Calculated properties

| compound | space group | system | functional | remark | result |
|---|---|---|---|---|---|
| monoclinic sodium silver chloride NaAgCl5 | C2/c | - | r2SCAN+rVV10 | - | absorption cross section per particle volume (C_abs/V) for a small sphere immersed in water, 400 to 700 nm 9.9 μm²/μm³; absorption cross section per particle volume (C_abs/V) for a small sphere immersed in water, 700 to 1350 nm 13 μm²/μm³ |
| ZrNi12In3 | P4/mmm | - | r2SCAN | - | N_4d(E_F) of Zr in states/(eV·Zr atom) 0.19; N_3d(E_F) of Ni in states/(eV·Ni atom) 0.81; N_5s(E_F) of In in states/(eV·In atom) 0.077; N_5p(E_F) of In in states/(eV·In atom) 0.13 |
| Ba2CaGa2 | R-3m | - | r2SCAN | - | intraband plasma frequency 2.25 eV; RMS Fermi velocity 3.86 ×10⁵ m/s; resistivity–mean free path product (ρλ) 38.9 ×10⁻¹⁶ Ω m²; minimum plasma frequency 1.93 eV; ω_p,max 2.78 eV; ρλ along the most favorable axis 26.7 ×10⁻¹⁶ Ω m² |
| NaNdS2 | R-3m | - | r2SCAN | - | E_form -2.08 eV atom⁻¹ |
| triclinic C20H34N6NiO4 | P-1 | - | r2SCAN+rVV10 | - | hole effective mass m_h* at 7° to the [110] axis 38 m_e |
| monoclinic barium lanthanum silver sulfide BaLaAgS3 | C2/m | - | r2SCAN+rVV10 shifted to the HSE06 gap | - | calculated absorption threshold measured from the band-gap energy 0.47 eV; direct optical absorption onset E_onset at 10 μm⁻¹ 3.45 eV; direct optical absorption coefficient α at λ = 589 nm 0.017 per μm; theoretical maximum power conversion efficiency of a 0.5 μm thick solar cell from direct absorption 12.8 % |
| tetragonal MgZnGeSiAs4 | I-4 | +2.4% uniaxial deformation along [110], cell otherwise fixed | MACE-MPA-0 (machine-learned potential) | - | strain-induced change in total energy 4.291 meV/atom; longitudinal stress in uniaxial tension (+) or compression (−) 2.346 GPa |
| orthorhombic Ni6In2AlSn3 intermetallic | Pmm2 | - | r2SCAN | - | N_3d(E_F) of Ni in states/(eV·Ni atom) 0.65; N_5s(E_F) of In in states/(eV·In atom) 0.029; N_5p(E_F) of In in states/(eV·In atom) 0.29; N_3p(E_F) of Al in states/(eV·Al atom) 0.25; N_5s(E_F) of Sn in states/(eV·Sn atom) 0.039; N_5p(E_F) of Sn in states/(eV·Sn atom) 0.29 |
| Hf5Si3(10-10)/LaMg(110) | - | - | r2SCAN+rVV10 | - | ideal work of separation 2.57 J/m²; smallest cross-interface atomic separation 2.74 Å; contact potential V_c 0.28 eV |
| RhPdSn | Pnma | - | r2SCAN | - | D(E_F) 0.58 per eV per atom |
| CuPt-ordered Ga2SbAs | R3m | - | r2SCAN+rVV10 | - | modulus of rigidity 39 GPa; Young's modulus of elasticity 97 GPa |
| monoclinic potassium strontium lanthanum selenide KSr2LaSe4 | P2/m | - | r2SCAN+rVV10 | - | V_zz at the K nucleus -0.45 ×10²¹ V/m²; EFG asymmetry (K) 0.46; modulus of the potassium nuclear quadrupole coupling e²Qq/h 0.653 MHz; highest nuclear quadrupole resonance frequency of potassium 0.337 MHz; V_zz at the La nucleus -6.57 ×10²¹ V/m²; EFG asymmetry (La) 0.25 |
| hexagonal NH4In(HPO3)2 | P63mc | n-type conduction | HSE06 + SOC | - | thermoelectric power (TEP) at 900 K with doping of 1e+18 per cubic centimetre -618 μV K⁻¹; thermoelectric power (TEP) at 900 K with doping of 1e+19 per cubic centimetre -420 μV K⁻¹; thermoelectric power (TEP) at 900 K with doping of 1e+20 per cubic centimetre -230 μV K⁻¹; thermoelectric power (TEP) at 900 K with doping of 1e+21 per cubic centimetre -71 μV K⁻¹ |
| Sr3Sc2O6 | I4/mmm | on the lattice of Sr3Al2O6 | GW (G0W0@r2SCAN) | - | calculated VBM–CBM gap 4.01 eV |
| orthorhombic titanium vanadium germanide TiVGe4 | F222 | - | HSE06 | - | density of states N(E) averaged over approximately E_F ± 0.2 eV 0.300 states/eV per atom; G_H 101.6 GPa; Hill-averaged Young's modulus 245.4 GPa; Poisson's ratio (Voigt–Reuss–Hill average) 0.208; isotropic aggregate V_P 6.171 km/s; isotropic aggregate V_S 3.747 km/s |
| triclinic NbSe2Cl2 | P-1 | Nb vacancy defect | r2SCAN+rVV10 with HSE06 band edges | further charges may be stable | zero-phonon transition energy for hole capture by the q = -2 defect 1.59 eV; d_FC (hole capture, initial charge state -2) 0.47 eV; mean energy of the phonons coupled to hole capture by a centre of charge -2 12 meV; lower-bound estimate of the Huang–Rhys parameter S for hole trapping in charge state -2 38.2; classical activation energy for non-radiative capture of a hole by the defect with charge -2 0.68 eV; emission peak energy for radiative hole capture in charge state -2 1.13 eV |